HSE06 + spin-orbit coupling run on TiGeO4 [I-4m2], electrons finished: 600 K Seebeck coefficient when doped to 1e+18 carriers per cubic centimeter = -672 μV/K, 600 K Seebeck coefficient when doped to 1e+19 carriers per cubic centimeter = -474 μV/K, 600 K Seebeck coefficient when doped to 1e+20 carriers per cubic centimeter = -276 μV/K, 600 K Seebeck coefficient when doped to 1e+21 carriers per cubic centimeter = -88 μV/K
DFT (LDA) run on LaMo2Si2C [P4/mmm] finished: lowest optical-branch frequency at the BZ center (negative for an imaginary mode) = 129.7 cm⁻¹
DFT (r2SCAN) run on MoCuO3F2 [#11] finished: percentage lattice strain Δa/a at 1% volume dilatation = 0.18, per cent change in b-axis length for a unit-cell volume change of 1 per cent = 0.53, linear strain along c (%) per 1% increase in volume = 0.20
hybrid DFT (HSE06) run on W2TaN3 [#123] finished: elastic modulus C33 = 784.9 GPa, elastic modulus C44 = 188.2 GPa, VRH Poisson's ratio = 0.241, longitudinal sound velocity vl (polycrystalline) = 6.914 km/s, shear sound speed (polycrystalline) = 4.041 km/s, θD from elastic constants = 587.5 K
r2SCAN + spin-orbit coupling run on Ti2Zr3Pb5O15 [#8] finished: spin splitting of the valence band = 12 meV, spin-splitting parameter α of the valence band = 0.36 eV Å, spin-splitting energy ΔE (CB) = 6 meV, conduction band spin splitting parameter αc = 0.21 eV Å
DFT (r2SCAN) run on Ga2RhLaSi [#44] finished: Bader partial charge averaged over La sites = 1.48 e, Bader partial charge averaged over Rh sites = -0.98 e, Bader partial charge averaged over Ga sites = -0.08 e, Bader partial charge averaged over Si sites = -0.34 e
r2SCAN+rVV10 run on Mg (0001) grown on MgF2 (101) finished: minimum distance across the interface d_min = 2.08 Å, interface dipole Δ = 0.892 eV
r2SCAN+rVV10 run on SnTlIF2 [#11] finished: hole effective mass mh* at 19° to the [101] axis = 0.67 m0, effective mass of holes in the b direction = 1.5 m0, effective hole mass mh parallel to [10−1] = 2.1 m0